Compound  Symmetry  Functional  Result
TaIn2F8  C2/m  r2SCAN+rVV10  conventional cell volume 343.0 Å³; number of formula units Z 2; volume per atom 15.59 Å³
zinc antimonide (ZnSb2)  P21/c  PET-OMat-S (machine-learned potential)  unit cell volume 774.6 Å³; number of atoms in the cell 24
MoWSe3Te  P3m1  HSE06+D3(BJ)  cell volume V 119.1 Å³; number of formula units Z 1
USSe  Pnma  r2SCAN  unit cell volume (Z = 4) 267.7 Å³
Mg2MoWSe8  P2  r2SCAN  unit cell volume (12 atoms) 283.4 Å³
GeSiO4  C2  CHGNet 0.3.0 (machine-learned potential)  unit cell volume 405.7 Å³; number of formula units Z 4
Sr-Sc-Cu compound SrScCu10  P6/mmm  RPBE  unit-cell volume 190.2 Å³; number of formula units Z 1
rock-salt PbTe  Fm-3m  PBE  volume of the conventional unit cell (Z = 4) 281.5 Å³; volume per atom 35.19 Å³
CdNiCr2O6  P1  PBE+U  unit-cell volume 109.4 Å³; number of atoms in the cell 10; volume per atom 10.94 Å³
AuCd-type NbPt  -  PBEsol  volume of the conventional unit cell 63.50 Å³; number of atoms in the cell 4
Li-Fe-Pd-Ga compound Li2Fe3Pd3Ga8  Pm-3m  r2SCAN  volume of the unit cell (16 atoms) 218.9 Å³
tantalum selenide (Ta2Se)  C2/m  r2SCAN  volume of the unit cell 463.0 Å³; number of atoms in the cell 24